Calculated properties

ordered W0.75Mo0.25TeSe [P3m1, no. 156]
functional: r²SCAN+rVV10
energy above hull: 61 meV/atom
cohesive energy: 4.69 eV/atom
density: 8.85 g/cm³
formation energy with spin-orbit coupling: -0.330 eV/atom

Nb(110)/PtCoO2(11−20)
functional: r²SCAN+rVV10
remark: this method failed its lab check
work of separation: 4.28 J/m²
work of adhesion (at most twice the metal's surface energy): 4.28 J/m²
contact angle: 43 degrees

Bi8Ni3Sr4 [P-4m2, no. 115]
functional: r²SCAN+rVV10
colour CIELAB (L*): 77
colour CIELAB (a*): 2
colour CIELAB (b*): 10
colour CIELAB (C*): 11

Bi3Cd4Cs [P4/mmm, no. 123]
functional: r2SCAN meta-GGA
remark: doubtful: two programs disagree under PBEsol
lattice constant c: 11.65 Å

ordered CuIn0.5Ga0.5Se2 [I-4, no. 82]
functional: r2SCAN meta-GGA
highest polar longitudinal frequency: 244 cm-1

In2Au5Ge2 [C2/m, no. 12]
functional: r2SCAN meta-GGA
states at the Fermi level per eV per atom of its element (Au 5d): 0.099
states at the Fermi level per eV per atom of its element (In 5s): 0.12
states at the Fermi level per eV per atom of its element (In 5p): 0.33
states at the Fermi level per eV per atom of its element (Ge 4s): 0.091
states at the Fermi level per eV per atom of its element (Ge 4p): 0.47

Rb4CoBr6 [Cc]
functional: r²SCAN+U+rVV10
calculated least direct gap: 2.97 eV

Au8PdCa3 [R3m, no. 160]
functional: r2SCAN meta-GGA
volume: 20.3 Å³ per atom

Mo3Ta4 [R-3m, no. 166], (0001) facet, thickness t = 13.1 Å
functional: r2SCAN meta-GGA
work function: 3.75 eV

Sc2ZnO4 [Fd-3m, no. 227], carriers: electrons, per-atom: 0.1
functional: r2SCAN meta-GGA
superconducting temperature with 0.1 electrons per atom in r2SCAN: 1.9 K
superconducting temperature by anisotropic theory with 0.1 electrons per atom in r2SCAN: 2.2 K
electron-phonon coupling λ with 0.1 electrons per atom in r2SCAN: 0.42
logarithmic mean energy of the phonons that couple with 0.1 electrons per atom in r2SCAN: 34.0 meV

WFe2Ni2 [C2/m]
functional: r2SCAN meta-GGA
net moment: 1.05 μB per atom

CaAgPuCl6 [P-31c]
functional: r²SCAN+rVV10 shifted to the HSE06 gap
onset of direct absorption at 1 per μm: 4.93 eV
calculated onset above band gap: 1.43 eV
onset of direct absorption at 10 per μm: 5.90 eV
direct absorption at 589 nm: 0.00 per μm
efficiency of an ideal solar cell 0.5 μm thick by direct absorption: 0.2 %